DFT results

r2SCAN run on HfCuRbSe2S [Cmcm] finished: F_vib including zero-point energy at 50 K = 25 meV atom⁻¹, F_vib including zero-point energy at 100 K = 20 meV atom⁻¹, F_vib including zero-point energy at 200 K = -4 meV atom⁻¹, F_vib including zero-point energy at 298 K = -39 meV atom⁻¹, F_vib including zero-point energy at 600 K = -191 meV atom⁻¹, F_vib including zero-point energy at 1000 K = -451 meV atom⁻¹
r²SCAN+rVV10 with HSE06 band edges run on BaCu2GeSe4 [P3121], Nd-on-Cu substitution (remark: further charges may be stable) finished: zero-phonon line energy E_ZPL for capture of a hole by the defect with charge 0 = 0.85 eV, Franck–Condon shift for hole capture at charge 0 = 0.27 eV, average phonon energy for hole capture in charge state 0 = 15 meV, lower limit of the Huang-Rhys parameter for hole capture at q = 0 = 18.4, classical barrier ΔEb for non-radiative hole capture in the 0 charge state = 0.31 eV, emission maximum assuming radiative hole capture by a center of charge 0 = 0.58 eV